Simulation summary

r2SCAN meta-GGA gives SrSc4O6 [Cmcm] a nearest neighbours (Sc–O) of 2.03 Å and a nearest neighbours (Sr–O) of 2.44 Å.
r2SCAN with HSE06 band edges predicts that crystalline Zr3NbN4 in contact with ZrO2, with 4.5 interfacial O atoms per nm² (remark: a learned potential made the glass; doubtful) has a hole barrier of 3.57 eV.
r2SCAN+rVV10 predicts that BiScS2 [P1] has an elastic constant (C24) of 1.3 GPa, an elastic constant (C25) of -1.6 GPa, an elastic constant (C26) of 0.2 GPa, an elastic constant (C34) of 2.9 GPa, an elastic constant (C35) of 2.4 GPa and an elastic constant (C36) of -5.2 GPa.
r2SCAN meta-GGA gives Ta5C4H [I4/m] a net magnetic moment of 0.00 μB/atom.
r2SCAN meta-GGA predicts that La4Zn2Ga [R-3m] has a colour CIELAB (L*) of 81, a colour CIELAB (a*) of 2, a colour CIELAB (b*) of -3 and a colour CIELAB (C*) of 4.
r2SCAN+rVV10 gives the (40-1) surface of AlV2O6F·2H2O [C2/m] a surface energy of 0.62 J/m2.
r2SCAN meta-GGA gives LaRhTiO6 [C2] a volume of 12.9 Å³/atom.
r2SCAN meta-GGA predicts that P replacing N at the interface between In0.25Ga0.75N and the GaN(0001) substrate (2.85×10¹⁴ per cm²) has a segregation energy (from the interior of GaN) of -0.39 eV, a segregation energy (from the interior of In0.25Ga0.75N) of -0.16 eV, a partition energy (inside In0.25Ga0.75N less inside GaN) of -0.24 eV and a shift of the band offsets (In0.25Ga0.75N less GaN) of -0.14 eV.
r2SCAN with HSE06 band edges predicts that the Si_P defect in cubic Mg3P2 (site 8a at 0 0 0, in the growth that favours it most) has a formation energy with Fermi level in mid gap of 1.50 eV.
r2SCAN+U gives MnSc2VO6 [P1] a vibrational free energy (50 K) of 67 meV/atom, a vibrational free energy (100 K) of 66 meV/atom, a vibrational free energy (200 K) of 59 meV/atom, a vibrational free energy (298 K) of 45 meV/atom, a vibrational free energy (600 K) of -35 meV/atom and a vibrational free energy (1000 K) of -197 meV/atom.
r2SCAN meta-GGA gives La6Mg5Al [Cmmm] a colour CIELAB (L*) of 81, a colour CIELAB (a*) of 3, a colour CIELAB (b*) of 1 and a colour CIELAB (C*) of 3.
r2SCAN meta-GGA predicts that GdW2O6N [Pa-3] has a shear modulus of 19 GPa and a Young's modulus of 52 GPa.
r2SCAN meta-GGA gives LiSr3TaO6 [R-3c] an electron Frohlich coupling of 3.50, an electron polaron binding of 236 meV, an electron polaron mass of 2.5 m_e, a hole Frohlich coupling of 5.95 and a mean longitudinal polar phonon of 64 meV.
r2SCAN meta-GGA gives Ga10Si2O19 [Cmc2_1] an energy above hull of 84 meV/atom, a cohesive energy of 5.14 eV/atom and a density of 4.80 g/cm³.
r2SCAN meta-GGA gives Zr2Ti2PbSb [I4mm] a density of 7.963 g/cm³, a mean distance to the nearest neighbour of 2.881 Å, a lattice constant a of 4.008 Å, a lattice constant c of 15.77 Å and a mean distance from the Pb site to its 9 nearest neighbours of 2.931 Å.
rVV10 gives ordered In0.5Ga0.5Se0.75Te0.25 [Cm] a lowest optical phonon at the zone centre (negative if imaginary) of 40.73 cm⁻¹.